DFT results

With r²SCAN with HSE06 band edges, we obtain for Ag vacancy in AgGeSbO5 [C2/c] (in the growth that favours it most) (remark: further charges may be stable) a formation energy with the Fermi level at midgap of 0.81 eV.
With r²SCAN with HSE06 band edges, we obtain for the V$_{Se}$ defect in Cu$_2$HgGeSe$_2$S$_2$ [C2, #5] (in the growth that favours it most) a formation energy with the Fermi level at midgap of 1.32 eV.
With r²SCAN with HSE06 band edges, we obtain for the N$_{O}$ defect in strontium gallate [P2$_1$, #4] (site 2a at 0.43 0.17 0.26, in the growth that favours it most) a formation energy with the Fermi level at midgap of 2.47 eV.
With r²SCAN with HSE06 band edges, we obtain for interstitial La in La4Al2O9 [P21/c] (in the growth that favours it most) a formation energy with the Fermi level at midgap of -0.77 eV.
Calculations on interstitial K in KTbS2 [R-3m] (in the growth that favours it most) with r²SCAN+rVV10 with HSE06 band edges yield a formation energy with the Fermi level at midgap of 0.93 eV.
With r²SCAN with HSE06 band edges, we obtain for the H$_{i}$ defect in SrZn$_2$As$_2$ [P-3m1, #164] (in the growth that favours it most) a formation energy with the Fermi level at midgap of 1.55 eV.
Calculations on F on Se's site in Ag2CdSiSe3S [Cm] (site 2a at 0.67 0 0.24, in the growth that favours it most) with r²SCAN+rVV10 with HSE06 band edges (remark: further charges may be stable) yield a formation energy with the Fermi level at midgap of 1.30 eV.
With r²SCAN+rVV10 with HSE06 band edges, we obtain for I on Te's site in sulvanite Cu3NbTe4 [P-43m] (in the growth that favours it most) (remark: further charges may be stable) a formation energy with the Fermi level at midgap of 1.33 eV.
With r²SCAN with HSE06 band edges, we obtain for a F vacancy (V_F) in RbNa₂TmF₆ [R3] (site 9b at 0.01 0.34 0.13, in the growth that favours it most) a formation energy with the Fermi level at midgap of -1.87 eV.
With r²SCAN+rVV10 with HSE06 band edges, we obtain for the V$_{As}$ defect in ordered InAs$_{0.875}$P$_{0.125}$ [F-43m, #216] (site 4a at 0 0 0, in the growth that favours it most) (remark: further charges may be stable) a formation energy with the Fermi level at midgap of 1.63 eV.
With r²SCAN with HSE06 band edges, we obtain for Mg on Sc's site in Sr6ScAl(BO3)6 [R-3] (in the growth that favours it most) (remark: further charges may be stable) a formation energy with the Fermi level at midgap of -1.20 eV.
Calculations on Ge on As's site in B6As [R-3m] (in the growth that favours it most) with r²SCAN with HSE06 band edges (remark: further charges may be stable) yield a formation energy with the Fermi level at midgap of -0.04 eV.